First-principles data

[r2SCAN meta-GGA] vasilite (Pd16S7): plasma frequency ωp = 1.9 eV, Fermi-surface rms of the electron group velocity = 0.18 ×10⁶ m/s, D(EF) including both spins = 0.66 per eV per atom, electron-phonon coupling parameter λep = 0.58, λtr = 0.56, phonon energy at 50% of the integrated transport EPC strength λtr = 11 meV
[r2SCAN meta-GGA] terbium dodecaboride (Fm-3m, no. 225): Tb 5d projected DOS at the Fermi level (states/eV per Tb atom) = 0.21, B 2p projected DOS at the Fermi level (states/eV per B atom) = 0.059
[r2SCAN with spin–orbit coupling] InScTe3 (Cmc21, no. 36) (remark: The undoped crystal's own electrons and holes change the coefficient by 10 μV/K or more up to 10¹⁸ per cm³ at 600 K and up to 10¹⁹ at 900 K, and the second set's often at heavier doping and lower temperature too. Those values hang on the gap, and on giving electrons and holes the same relaxation time. r2SCAN usually makes a gap too narrow. HSE06 gives these bands a gap of 0.86 eV): σaa/τ at zero doping and T = 300 K = 0.00016 ×10¹⁸ per Ω m s, σaa/τ at zero doping and T = 600 K = 0.047 ×10¹⁸ per Ω m s, σaa/τ at zero doping and T = 900 K = 0.40 ×10¹⁸ per Ω m s, b-axis electrical conductivity per relaxation time σ/τ of the undoped material at 300 K = 0.00010 ×10¹⁸ per Ω m s, b-axis electrical conductivity per relaxation time σ/τ of the undoped material at 600 K = 0.028 ×10¹⁸ per Ω m s, b-axis electrical conductivity per relaxation time σ/τ of the undoped material at 900 K = 0.22 ×10¹⁸ per Ω m s
[r2SCAN meta-GGA] AgPt3Ni2 (P4/mmm, no. 123): E_f = -0.09 eV per atom
[HISS+SOC] Nb3HfCN3 (P3m1, no. 156), constrained to the HfZr3CN3 lattice: electronic density of states near the Fermi level (within about 0.2 eV) = 0.246 states/eV per atom
[DFT (PBEsol)] In2Ga3AsSb4 (Imm2): G_VRH = 26.22 GPa, Hill-averaged Young's modulus = 66.92 GPa, Poisson's ratio (Voigt–Reuss–Hill average) = 0.276, empirical-model Hv = 3.959 GPa, vL (polycrystal) = 3.889 km s⁻¹, vt (polycrystal) = 2.162 km s⁻¹
[r2SCAN+rVV10] amorphous InZnGaOx (In:Zn:Ga = 60:27:13) (remark: a learned potential made the glass; this method failed its lab check; its conductivities tend to be low): Allen–Feldman thermal conductivity κAF at T = 600 K = 0.865 W/m·K
[r2SCAN meta-GGA] Co2FeGd2 (Immm, no. 71): Gd 5d projected DOS at the Fermi level (states/eV per Gd atom) = 0.47, Gd 4f projected DOS at the Fermi level (states/eV per Gd atom) = 0.014, Fe 3d projected DOS at the Fermi level (states/eV per Fe atom) = 0.63, Co 3d projected DOS at the Fermi level (states/eV per Co atom) = 0.60
[DD-RSH-CAM, as a correction to r2SCAN+rVV10] Zn2GeSiN4(001) slab (P21, no. 4): surface DD-RSH-CAM ionization potential = 7.41 eV, surface EA (DD-RSH-CAM) = 2.57 eV
[r2SCAN with spin–orbit coupling] Rh2O3 (Pbcn), electrons (remark: The undoped crystal's own electrons and holes change the coefficient by 10 μV/K or more up to 10¹⁹ per cm³ at 900 K, and the second set's often at heavier doping and lower temperature too. Those values hang on the gap, and on giving electrons and holes the same relaxation time. r2SCAN usually makes a gap too narrow. HSE06 gives these bands a gap of 2.53 eV): Seebeck coefficient S at T = 600 K and doping concentration 1e+18 cm⁻³ = -718 uV/K, Seebeck coefficient S at T = 600 K and doping concentration 1e+19 cm⁻³ = -522 uV/K, Seebeck coefficient S at T = 600 K and doping concentration 1e+20 cm⁻³ = -326 uV/K, Seebeck coefficient S at T = 600 K and doping concentration 1e+21 cm⁻³ = -149 uV/K
[AMSET without the carriers' screening of phonons (r2SCAN's bands fitted to HSE06's, with spin-orbit coupling)] digallium pentatelluride (P4/nnc, no. 126), temperature: 600, bands: hse06, carriers: holes, doping: 19: S (AMSET, p = 10¹⁹ cm⁻³, T = 600 K) = 370 uV/K, AMSET-calculated p-type power factor maximized over carrier concentration at 600 K = 6.6 μW/(cm K²), AMSET best-axis power factor S²σ at optimal hole doping at 600 K = 8.4 μW/(cm K²), thermoelectric power factor (PF) anisotropy ratio, best/worst axis, with hole doping optimized for the best axis (AMSET, T = 600 K) = 2.8, peak p-type ZT at 600 K with an assumed lattice thermal conductivity = 0.35
[r2SCAN meta-GGA] SnGaZn2Pd4 (P4/mmm, no. 123): Pd 4d projected DOS at the Fermi level (states/eV per Pd atom) = 0.26, Zn 3d projected DOS at the Fermi level (states/eV per Zn atom) = 0.009, Ga 4s projected DOS at the Fermi level (states/eV per Ga atom) = 0.070, Ga 4p projected DOS at the Fermi level (states/eV per Ga atom) = 0.53, Sn 5s projected DOS at the Fermi level (states/eV per Sn atom) = 0.097, Sn 5p projected DOS at the Fermi level (states/eV per Sn atom) = 0.52
[r2SCAN+rVV10] InBiS2 (R-3m, no. 166): compression modulus = 67 GPa
[r2SCAN meta-GGA] Co4ZnS8 (F-43m, no. 216): net spin moment = 0.00 μB per atom
[r2SCAN meta-GGA] Pd3Co (P63/mmc, no. 194): electronic density of states near the Fermi level (within about 0.4 eV) = 1.041 states/eV per atom, spin polarization around the Fermi energy = -62.46 %, max. atomic spin moment ms = 2.281 μB [experiment: Pd3Co (phase not stated): ordered moment = 1.92 μB (for Co, neutron diffraction)]
[r2SCAN meta-GGA] CuCaF6 (P-1, no. 2): E_f = -2.37 eV per atom